Simulation summary

AlTiOx glass (Al:Ti = 50:50) | r2SCAN+rVV10 (remark: a learned potential made the glass) | mean Born charge of Al: 3.15 e | mean Born charge of O: -2.24 e | mean Born charge of Ti: 4.69 e
triclinic Ag3Cu4 (P1), neutral antisite Ag on the Cu sublattice (next to 6 Ag and 5 Cu), in the copper-rich limit, using a cell of 35 atoms | DFT (r2SCAN) | formation enthalpy: -0.13 eV
trigonal HfNb3Al2C2 (P3m1) | DFT (r2SCAN) (remark: metallic, and in good metals electrons carry most of the heat) | B/G ratio: 1.45 | longitudinal sound velocity: 6.73 km s⁻¹ | transverse sound velocity: 4.03 km s⁻¹ | average speed of sound: 4.46 km s⁻¹ | Debye characteristic temperature: 539 K | amorphous limit of the lattice thermal conductivity: 1.4 W m⁻¹ K⁻¹
orthorhombic Rh2SiAs (Pmc21) | DFT (r2SCAN) | Fermi-level density of states: 0.15 per eV per atom
triclinic LiBe5NOF12 (P1) | hybrid DFT (HSE06) | computed E_gap: 4.64 eV
triclinic NaY11Zr3TcO24 (P1) | DFT (r2SCAN) | rigidity modulus: 56 GPa | Young's modulus of elasticity: 148 GPa
Y2Cu2O5 (C2/m), at 300 K | DFT (r2SCAN) | lattice thermal conductivity: 3.2 W m⁻¹ K⁻¹ | lattice thermal conductivity without isotope scattering: 3.2 W m⁻¹ K⁻¹ | lattice thermal conductivity at a grain size of 100 nm: 2.5 W m⁻¹ K⁻¹ | lattice thermal diffusivity: 1.1 mm²/s | volumetric specific heat at constant volume: 2.78 MJ/(m³ K) | heat-capacity-weighted anharmonic phonon linewidth as a percentage of frequency: 7.3
orthorhombic In3SnBr5 (P212121) | r2SCAN+rVV10 | formation energy relative to the convex hull: 15 meV per atom | energy of cohesion: 2.85 eV per atom | calculated density: 5.06 g cm⁻³ | formation enthalpy with spin-orbit coupling: -0.754 eV per atom
Cs3CrF7 (Pbam) | r2SCAN+U | volume magnetization μ0M: 0.11 T
orthorhombic FeNiSe2 (Pnnm) | PBEsol+DMFT | maximum dynamically screened moment of a d shell in the paramagnetic state: 1.677 Bohr magnetons | highest instantaneous on-site magnetic moment of the d electrons: 2.274 Bohr magnetons | ratio of the quasiparticle effective mass to the band mass: 2.756
rhombohedral BaZrO3 (barium zirconate) (R-3c), electron carriers | r2SCAN + spin-orbit coupling | maximum power factor divided by relaxation time at room temperature: 13 ×10¹⁰ W/(m K² s) | maximum power factor divided by relaxation time at 600 K: 43 ×10¹⁰ W/(m K² s) | maximum power factor divided by relaxation time at 900 K: 81 ×10¹⁰ W/(m K² s)
tetragonal ZrTiIn2 (P4/mmm) | DFT (r2SCAN) | imaginary part of the dielectric constant due to interband transitions at 3 eV: 14 | imaginary part of the dielectric constant due to interband transitions at 5 eV: 15
Suzuki-type Li6MgBr8 (Fm-3m) | r2SCAN+rVV10 | net magnetic moment μ: 0.00 Bohr magnetons per atom
(001)-oriented orthorhombic Sc3CuSi2 surface (Pnma) | r2SCAN+rVV10 | surface energy γ: 1.67 J m⁻²
tetragonal BiOBr (P4/nmm) | r2SCAN+D3 | computed direct gap Eg^dir: 2.79 eV; vs measured: smallest direct gap = 3.0 eV (293 K, optical absorption)
tetragonal Na4OCl2 (I4/mmm) | SevenNet-l3i5 (machine-learned potential) (remark: without LO-TO splitting) | maximum zone-center phonon frequency (no LO-TO splitting): 434 cm^-1
rhombohedral Li3V5O8 (R-3m) | DFT (r2SCAN) | net magnetic moment μ: 0.10 Bohr magnetons per atom
tetragonal SrRh2B2 (I4/mmm) | DFT (r2SCAN) | product of resistivity and electron mean free path along the least favourable axis: 72.5 ×10⁻¹⁶ Ω m²
Sr2FeSbO6 (C2/m) | r2SCAN+U and HSE06 | max. polar LO freq.: 752 cm^-1
trigonal Bi4As2Se3 (P-3m1) | GW (G0W0@r2SCAN) | computed direct gap Eg^dir: 0.60 eV | QP weight at the VBM: 0.75 | quasiparticle weight at the conduction band minimum: 0.78
tetragonal Sc3ZnH4 (P4/mmm) | DFT (r2SCAN) | calculated density: 3.73 g cm⁻³ | E_hull (compound itself excluded from the hull): 6 meV per atom | energy of cohesion: 3.53 eV per atom | DOS at EF: 0.31 per eV per atom
KBa2O6I (R-3), +1.6% uniaxial strain along [11-20] | vdW-DF-cx (remark: doubtful: the cells may differ in a second way, such as a distortion that only some of them made, so their differences needn't come from the stated change) | computed lowest direct band-gap energy E_dir: 3.280 eV
Ba2Pd4Si3 (Cmce) | DFT (r2SCAN) | product of resistivity and electron mean free path along the least favourable axis: 52.6 ×10⁻¹⁶ Ω m²
triclinic C14H30CoN2O16 (P-1) | r2SCAN+U+rVV10 | EFG Vzz (N): -2.87 ×10²¹ V/m² | electric field gradient asymmetry η at the nitrogen nucleus: 0.71 | absolute value of the nuclear quadrupole coupling constant of nitrogen: 1.42 MHz | highest zero-field quadrupole resonance frequency of the N nuclei: 1.32 MHz | EFG Vzz (Co): -11.2 ×10²¹ V/m² | electric field gradient asymmetry η at the cobalt nucleus: 0.46